Within HSE06 + spin-orbit coupling, electrons in Bi2Te3 (C2/m) is found to have a 300 K Seebeck coefficient when doped to 1e+18 carriers per cubic centimeter of -240 uV/K, a 300 K Seebeck coefficient when doped to 1e+19 carriers per cubic centimeter of -182 uV/K, a 300 K Seebeck coefficient when doped to 1e+20 carriers per cubic centimeter of -57 uV/K and a 300 K Seebeck coefficient when doped to 1e+21 carriers per cubic centimeter of -13 uV/K. Within r2SCAN, Zn<sub>13</sub>Sr (Fm-3c) is found to have a bulk modulus K of 85 GPa. CuPt<sub>6</sub>Pd<sub>2</sub> (P-6m2) was studied in r2SCAN, where its absorption cross section per unit volume of a small sphere in water from 400 to 700 nm equals 13 μm²/μm³ and its absorption cross section per unit volume of a small sphere in water from 700 to 1350 nm equals 2.3 μm²/μm³. 4Ha-niobium diselenide was studied in r2SCAN+rVV10, where its intermediate principal plasma energy normalized to the largest equals 1, its fraction of incident solar radiation absorbed by a flat surface equals 66 %, its visible light transmittance of a film 10 nm thick equals 46 %, its −ε<sub>1</sub>/ε<sub>2</sub> at 633 nm equals 0.00, its reflectivity R(λ = 633 nm) equals 32 % and its ΔR between polarizations at 633 nm equals 11 points.